formula	symmetry	system	method	remark	result
Sc3As2Se	C2/m, monoclinic	ordered variant in Immm	v2-sregTM	-	electronic density of states near the Fermi level (within about 0.4 eV) 0.341 states/eV per atom
Ti2VC2Si	P-6m2	-	DFT-LDA	-	electronic density of states near the Fermi level (within about 0.4 eV) 0.411 states/eV per atom
Sr2CaIrSe6	P21/c, monoclinic	-	r2SCAN meta-GGA	-	electronic density of states near the Fermi level (within about 0.4 eV) 0.436 states/eV per atom
Y3PSb2	Fmmm, orthorhombic	-	WC	-	electronic density of states near the Fermi level (within about 0.4 eV) 0.139 states/eV per atom
CaPtGe	P31m	neutral Ca-on-Pt antisite (next to 6 Ca and 3 Ge), 27-atom cell	HSE06 hybrid DFT	-	electronic density of states near the Fermi level (within about 0.4 eV) 0.348 states/eV per atom
BaPtBiO6	P312, trigonal	neutral native Bi interstitial, simulation box of 27 atoms	r2SCAN meta-GGA	-	electronic density of states near the Fermi level (within about 0.4 eV) 0.002 states/eV per atom
Ti2Nb3CrN6	P3m1, trigonal	-	OFR2	-	electronic density of states near the Fermi level (within about 0.4 eV) 0.430 states/eV per atom; spin polarization near EF 0.71 %; largest single-site spin moment (m_max) 2.357 μB
PtAuGa2	P-3m1, trigonal	-	r2SCAN meta-GGA	-	electronic density of states near the Fermi level (within about 0.4 eV) 0.357 states/eV per atom
In5NAs4	Imm2, orthorhombic	-	vdW-DF-C09	-	electronic density of states near the Fermi level (within about 0.4 eV) 0.065 states/eV per atom
Mg4NiPtS8	C2/m, monoclinic	-	DFT-LDA	doubtful: the average over energy may be far from the value at the Fermi level itself, and can even change the other way	electronic density of states near the Fermi level (within about 0.4 eV) 0.394 states/eV per atom
CaZn2Ge2	Fmmm, orthorhombic	-	r²SCAN-L	-	electronic density of states near the Fermi level (within about 0.4 eV) 0.254 states/eV per atom
Zr3Ni4Ge2Si2	Immm, orthorhombic	-	r²SCAN-L	-	electronic density of states near the Fermi level (within about 0.4 eV) 0.406 states/eV per atom